Computed values

According to vdW-DF-C09, Nb2CrRu (Fm-3m) (remark: doubtful) has an average Fermi velocity of 3.416 10⁵ m/s.
At the LDA level, L12 TiNi3 (Pm-3m) shows an average Fermi velocity of 1.855 10⁵ m/s.
According to PBEsol, alpha-VIr (Cmmm) (-1% uniaxial strain along [100]) has an average Fermi velocity of 2.762 10⁵ m/s, an E(ε) − E(0) of 1.099 meV/atom and a σ (uniaxial, tension positive) of -2.881 GPa.
At the r2SCAN level, Al1 Ca1 Pt2 (P4/mmm) (remark: doubtful) shows an average Fermi velocity of 4.815 10⁵ m/s.
At the PBEsol level, CuGaSeTe (R3m) (remark: doubtful) shows an average Fermi velocity of 4.037 10⁵ m/s.
At the OFR2 level, Mg1 Pd1 Rh1 Y1 (F-43m) shows an average Fermi velocity of 4.590 10⁵ m/s.
At the rMS-RPBEl level, AgSn2 (R-3m) (remark: doubtful) shows an average Fermi velocity of 10.25 10⁵ m/s.
According to LDA, CaAg2In (Fm-3m) (on the lattice of YAg2In) (remark: doubtful) has an average Fermi velocity of 7.930 10⁵ m/s.
At the r2SCAN level, Ba1 Sr2 Zn1 (P4mm) (remark: doubtful) shows an average Fermi velocity of 2.943 10⁵ m/s.
At the HISS level, W2IrCu (Cmmm) (remark: doubtful) shows an average Fermi velocity of 6.406 10⁵ m/s.
At the PBEsol level, Ag1 Au1 In2 (Amm2) (using the AgZnIn2 cell parameters) (remark: doubtful) shows an average Fermi velocity of 11.37 10⁵ m/s.
According to WC, Ni1 Ru1 Sc2 (P4/mmm) (P = 5 GPa) (remark: doubtful) has an average Fermi velocity of 3.884 10⁵ m/s.